Task: estimate the optPBE-vdW result for AgCuHgSiSe₄ [I4̄, No. 82].
Answer: optical reflectance for 589 nm light 27.22 %, real refractive index (589 nm) 2.896, imaginary part of the refractive index at 589 nm 0.859, real refractive index (193 nm) 1.984 and imaginary part of the refractive index at 193 nm 1.675

Q: What does SCAN+rVV10 give for B2 TiRu (-1% uniaxial strain along [111])?
A: The optical reflectance for 589 nm light is 59.01 %, the real refractive index (589 nm) is 5.863, the imaginary part of the refractive index at 589 nm is 3.179, the real refractive index (193 nm) is 0.902 and the imaginary part of the refractive index at 193 nm is 2.949.